{"compound": "CaMn2As2", "space_group": "P-3m1", "system": "calculated at 300 K", "method": "r2SCAN meta-GGA", "lattice thermal conductivity [W/m·K]": 7.0, "monoisotopic lattice thermal conductivity [W/m·K]": 7.0, "phonon thermal conductivity for a grain size of 100 nm [W/m·K]": 4.7, "lattice contribution to the thermal diffusivity [mm²/s]": 3.8, "heat capacity at constant volume (C_v) [MJ/(m³ K)]": 1.82, "anharmonic phonon linewidth as a percentage of phonon frequency (weighted by heat capacity)": 0.84}
{"compound": "SrCaZnSb2", "space_group": "Cmc21", "system": "at 600 K", "method": "r2SCAN+rVV10", "lattice thermal conductivity [W/m·K]": 0.95, "monoisotopic lattice thermal conductivity [W/m·K]": 0.95, "phonon thermal conductivity for a grain size of 100 nm [W/m·K]": 0.83, "lattice contribution to the thermal diffusivity [mm²/s]": 0.67, "heat capacity at constant volume (C_v) [MJ/(m³ K)]": 1.41, "anharmonic phonon linewidth as a percentage of phonon frequency (weighted by heat capacity)": 4.4}
{"compound": "PtCr2O8", "space_group": "C2/m", "system": "at 300 K", "method": "r2SCAN+rVV10", "κ_L along a [W/m·K]": 2.7, "κ_lat (b axis) [W/m·K]": 7.3, "κ_L along c [W/m·K]": 1.1}
{"compound": "ZnAlPS", "space_group": "R3m", "system": "calculated at 300 K", "method": "r2SCAN meta-GGA", "κ_L along a [W/m·K]": 23, "κ_lat (b axis) [W/m·K]": 23, "κ_L along c [W/m·K]": 19}
{"compound": "CmTeCl", "space_group": "P4/nmm", "system": "calculated at 600 K", "method": "r2SCAN+rVV10", "κ_L along a [W/m·K]": 1.9, "κ_lat (b axis) [W/m·K]": 1.9, "κ_L along c [W/m·K]": 1.2}
{"compound": "gallium niobate", "space_group": "C2/m", "system": "calculated at 600 K", "method": "r2SCAN meta-GGA", "κ_L along a [W/m·K]": 3.9, "κ_lat (b axis) [W/m·K]": 5.7, "κ_L along c [W/m·K]": 4.5}
{"compound": "rhombohedral boron carbide", "system": "calculated at 600 K", "method": "r2SCAN meta-GGA", "κ_L along a [W/m·K]": 56, "κ_lat (b axis) [W/m·K]": 56, "κ_L along c [W/m·K]": 62}
{"compound": "MnHfSb2O8", "space_group": "Cmmm", "system": "calculated at 300 K", "method": "r2SCAN+U", "lattice thermal conductivity [W/m·K]": 20, "monoisotopic lattice thermal conductivity [W/m·K]": 20, "phonon thermal conductivity for a grain size of 100 nm [W/m·K]": 11, "lattice contribution to the thermal diffusivity [mm²/s]": 7.7, "heat capacity at constant volume (C_v) [MJ/(m³ K)]": 2.59, "anharmonic phonon linewidth as a percentage of phonon frequency (weighted by heat capacity)": 1.1}